First-principles data

| Formula | Symmetry | Functional | Result |
|---|---|---|---|
| InPdPtLa | R3m, No. 160 | PET-OMat-S (machine-learned potential) | unit cell volume (hexagonal axes, 12 atoms) 270.6 Å³ |
| Bi3TlK2S6 | C2/m, No. 12 | DFT (r2SCAN) | unit cell volume 655.0 Å³; number of atoms in the cell 24 |
| HgZn2MgSeTe3 | Pm, No. 6 | GAM | unit cell volume 259.3 Å³; number of atoms in the cell 8 |
| In6PAs2Sb3 | P3m1 | DFT (PBEsol) | unit cell volume (Z = 1) 370.1 Å³; volume per atom 30.84 Å³ |
| NbScTe3 | R-3, No. 148 | DFT (PBE) | unit cell volume (hexagonal axes) 821.7 Å³; number of formula units Z 6 |
| Zr4Rh4As3P | P-43m | DFT (r2SCAN) | unit cell volume 220.8 Å³; number of atoms in the cell 12 |
| Ga2Mg3Sc3Li | P-62m, No. 189 | DFT (PBE) | unit cell volume 183.9 Å³; number of formula units Z 1 |
| AlInS3 | C2/m, No. 12 | HSE06+D3(BJ) | unit cell volume (20 atoms) 444.0 Å³ |